Calculated properties

When the LaAlxSc1−xO3 (x = 0.75)/KxNa1−xTaO3 (x = 0.5) interface grown on LaAl0.75Sc0.25O3(001) is calculated with a dielectric-dependent hybrid + SOC, the valence band lineup (LaAl0.75Sc0.25O3 measured from K0.5Na0.5TaO3) is 0.173 eV, the theoretical bandgap of LaAl0.75Sc0.25O3 is 5.934 eV and the theoretical bandgap of K0.5Na0.5TaO3 is 4.096 eV.

We ran HSE06 + SOC on GaP0.6875Sb0.3125/GaP0.5Sb0.5 on GaAs(001) and found that its valence band lineup (GaP0.6875Sb0.3125 measured from GaP0.5Sb0.5) is -0.229 eV, its theoretical bandgap of GaP0.6875Sb0.3125 is 1.456 eV and its theoretical bandgap of GaP0.5Sb0.5 is 1.251 eV.

When the SrZrxHf1−xO3 (x = 0.5)/PbSnO3 interface grown on Sr0.5Pb0.5SnO3(001) is calculated with a dielectric-dependent hybrid + SOC, the valence band lineup (SrZr0.5Hf0.5O3 measured from PbSnO3) is -1.06 eV, the theoretical bandgap of SrZr0.5Hf0.5O3 is 6.15 eV and the theoretical bandgap of PbSnO3 is 3.00 eV.

When the β-AlxIn1−xGaO3 (x = 0.75)/β-Ga2O3 interface grown on β-Al1.25Ga0.75O3(010) is calculated with a dielectric-dependent hybrid + SOC (remark: this method failed a lab check: barrier for holes), the valence band lineup (β-Al0.75In0.25GaO3 measured from β-Ga2O3) is 0.092 eV.

We ran a dielectric-dependent hybrid + SOC on LaScO3/SrZr0.25Ge0.75O3 on BiGa0.75In0.25O3(001) and found that its valence band lineup (LaScO3 measured from SrZr0.25Ge0.75O3) is 0.114 eV, its theoretical bandgap of LaScO3 is 6.212 eV and its theoretical bandgap of SrZr0.25Ge0.75O3 is 4.647 eV.

We ran a dielectric-dependent hybrid + SOC on the SrZrxTi1−xO3 (x = 0.5)/KNbO3 interface grown on SrZr0.5Ti0.5O3(001) and found that its valence band lineup (SrZr0.5Ti0.5O3 measured from KNbO3) is -0.368 eV, its theoretical bandgap of SrZr0.5Ti0.5O3 is 4.598 eV and its theoretical bandgap of KNbO3 is 2.871 eV.

When the ZnS/GaP interface grown on GaP(110) is calculated with HSE06 + SOC, the valence band lineup (ZnS measured from GaP) is -1.07 eV, the theoretical bandgap of ZnS is 3.25 eV and the theoretical bandgap of GaP is 2.22 eV. Experiment gives the interface of ZnS with GaP a valence band offset of 0.83 eV (GaP's edge is the higher).

When the Sr0.5Ca0.5Hf0.5Sn0.5O3/CaSnO3 interface grown on Sr0.5Ca0.5Hf0.5Sn0.5O3(001) is calculated with a dielectric-dependent hybrid + SOC, the valence band lineup (Sr0.5Ca0.5Hf0.5Sn0.5O3 measured from CaSnO3) is 0.020 eV, the theoretical bandgap of Sr0.5Ca0.5Hf0.5Sn0.5O3 is 6.787 eV and the theoretical bandgap of CaSnO3 is 4.690 eV.

When the β-Al1.25In0.25Ga0.5O3/β-Ga2O3 interface grown on β-Ga2O3(001) is calculated with a dielectric-dependent hybrid + SOC (remark: this method failed a lab check: barrier for holes), the valence band lineup (β-Al1.25In0.25Ga0.5O3 measured from β-Ga2O3) is -0.231 eV.

We ran a dielectric-dependent hybrid + SOC on the β-Al1.25In0.5Ga0.25O3/β-(InxGa1−x)2O3 (x = 0.125) interface grown on β-Ga2O3(001) (remark: this method failed a lab check: barrier for holes) and found that its valence band lineup (β-Al1.25In0.5Ga0.25O3 measured from β-In0.25Ga1.75O3) is -0.173 eV.

When the PbZrO3/LaScxY1−xO3 (x = 0.25) interface grown on BaSnO3(001) is calculated with a dielectric-dependent hybrid + SOC, the valence band lineup (PbZrO3 measured from LaSc0.25Y0.75O3) is 0.780 eV, the theoretical bandgap of PbZrO3 is 3.52 eV and the theoretical bandgap of LaSc0.25Y0.75O3 is 6.69 eV.

When the AlN/InxGa1−xN (x = 0.25) interface grown on GaN(0001) is calculated with HSE06 + SOC (remark: this method failed a lab check: barrier for holes), the valence band lineup (AlN measured from In0.25Ga0.75N) is -0.764 eV.

When the Ge/GaAs interface grown on Ge(110) is calculated with HSE06 + SOC, the valence band lineup (Ge measured from GaAs) is 0.582 eV, the theoretical bandgap of Ge is 0.716 eV and the theoretical bandgap of GaAs is 1.31 eV. As measured, the interface of Ge with GaAs has a valence band offset of 0.53 eV (in size).

We ran a dielectric-dependent hybrid + SOC on β-Al0.75In0.25GaO3/β-Al1.5In0.25Ga0.25O3 on β-Al1.25Ga0.75O3(010) (remark: this method failed a lab check: barrier for holes) and found that its valence band lineup (β-Al0.75In0.25GaO3 measured from β-Al1.5In0.25Ga0.25O3) is 0.257 eV.

We ran HSE06 + SOC on the GaSb/CdS1−xSex (x = 0.3125) interface grown on InAs(110) and found that its valence band lineup (GaSb measured from CdS0.6875Se0.3125) is 1.746 eV, its theoretical bandgap of GaSb is 0.619 eV and its theoretical bandgap of CdS0.6875Se0.3125 is 1.617 eV.

We ran a dielectric-dependent hybrid + SOC on the β-(InxGa1−x)2O3 (x = 0.125)/β-Ga2O3 interface grown on β-In0.25Ga1.75O3(−201) (remark: this method failed a lab check: barrier for holes) and found that its valence band lineup (β-In0.25Ga1.75O3 measured from β-Ga2O3) is 0.057 eV.

We ran a dielectric-dependent hybrid + SOC on Y0.5Bi0.5ScO3/SrTiO3 on BiAl0.75Y0.25O3(001) and found that its valence band lineup (Y0.5Bi0.5ScO3 measured from SrTiO3) is 1.037 eV, its theoretical bandgap of Y0.5Bi0.5ScO3 is 4.148 eV and its theoretical bandgap of SrTiO3 is 3.465 eV.

When the InxGa1−xN (x = 0.0625)/AlxGa1−xN (x = 0.25) interface grown on GaN(0001) is calculated with HSE06 + SOC (remark: this method failed a lab check: barrier for holes), the valence band lineup (In0.0625Ga0.9375N measured from Al0.25Ga0.75N) is 0.260 eV.

We ran HSE06 + SOC on the Ge1−xSnx (x = 0.125)/Si0.59375Ge0.28125Sn0.125 interface grown on Si0.5Ge0.5(001) and found that its valence band lineup (Ge0.875Sn0.125 measured from Si0.59375Ge0.28125Sn0.125) is 0.578 eV and its theoretical bandgap of Si0.59375Ge0.28125Sn0.125 is 0.716 eV.

When the SrZrO3/BaHfxSn1−xO3 (x = 0.75) interface grown on BaHf0.75Sn0.25O3(001) is calculated with a dielectric-dependent hybrid + SOC, the valence band lineup (SrZrO3 measured from BaHf0.75Sn0.25O3) is -0.096 eV, the theoretical bandgap of SrZrO3 is 5.873 eV and the theoretical bandgap of BaHf0.75Sn0.25O3 is 5.987 eV.

We ran a dielectric-dependent hybrid + SOC on the β-Al1.25In0.5Ga0.25O3/β-(AlxGa1−x)2O3 (x = 0.25) interface grown on β-Al1.25In0.5Ga0.25O3(−201) (remark: this method failed a lab check: barrier for holes) and found that its valence band lineup (β-Al1.25In0.5Ga0.25O3 measured from β-Al0.5Ga1.5O3) is 0.039 eV.

We ran HSE06 + SOC on the AlxGa1−xN (x = 0.125)/GaN interface grown on Mg0.0625Zn0.9375O(0001) (remark: this method failed a lab check: barrier for holes) and found that its valence band lineup (Al0.125Ga0.875N measured from GaN) is -0.091 eV.

We ran a dielectric-dependent hybrid + SOC on the SrSnxTi1−xO3 (x = 0.75)/PbTiO3 interface grown on SrSn0.75Ti0.25O3(001) and found that its valence band lineup (SrSn0.75Ti0.25O3 measured from PbTiO3) is -1.528 eV, its theoretical bandgap of SrSn0.75Ti0.25O3 is 5.160 eV and its theoretical bandgap of PbTiO3 is 2.335 eV.

We ran a dielectric-dependent hybrid + SOC on LaAl0.5Sc0.5O3/SrTiO3 on LaAl0.5Sc0.5O3(001) and found that its valence band lineup (LaAl0.5Sc0.5O3 measured from SrTiO3) is -0.360 eV, its theoretical bandgap of LaAl0.5Sc0.5O3 is 6.399 eV and its theoretical bandgap of SrTiO3 is 3.439 eV.